Calculated properties

r2SCAN with HSE06 band edges predicts that oxygen-site fluorine in Sr₂CoTaO₆ (Fm3̄m, no. 225) has a zero-phonon line for hole capture in charge state 0 of 2.86 eV, a relaxation energy E_rel (hole capture, initial charge 0) of 0.71 eV, a mean phonon energy ħω for hole capture at q = 0 of 90 meV, a Huang–Rhys factor (lower bound) for hole capture in the 0 charge state of 7.9, a classical hole capture barrier (q = 0) of 1.61 eV and a photoluminescence peak energy for radiative recombination of a valence-band hole with the defect in charge state 0 of 2.14 eV.
DFT (r2SCAN) gives a neutral magnesium vacancy in normal spinel magnesium aluminate (magnesium chemical potential at its upper limit) an unrelaxed defect formation energy of 10.21 eV and a change in total magnetic moment of 2 μ_B.
DFT (r2SCAN) predicts that Sc4CoZn3 (P4/mmm) has a D(EF) of 0.59 per eV per atom.
hybrid DFT (HSE06) predicts that CsO₄I (I4₁/amd, no. 141) has an effective mass of electrons of 0.66 m₀.
r2SCAN+rVV10 with HSE06 band edges predicts that PbTi₃O₇ (100) grown on Ga₂AsP (100) [zincblende (110)] has a ΔEv (PbTi₃O₇ relative to Ga₂AsP) of -1.48 eV and a ΔEc (PbTi₃O₇ relative to Ga₂AsP) of 0.0495 eV.
r2SCAN+U predicts that Cs2V5O13 (I4mm) has a conduction-band effective mass parallel to the ab plane of 1.7 m₀.
r2SCAN+U gives Ag₂Zn₂Fe(PO₄)₃ (Cc, no. 9) a maximum local magnetic moment of 3.98 μ_B, a magnetization of 0.00 T and an energy change from FM to the most stable non-FM ordering of -10 meV per magnetic atom.
hybrid DFT (HSE06) gives the (110) surface of HfPdCu (I4mm, no. 107) (film thickness 7.1 Å) a density of states within about 0.2 eV of the Fermi energy of 0.520 states/eV per atom.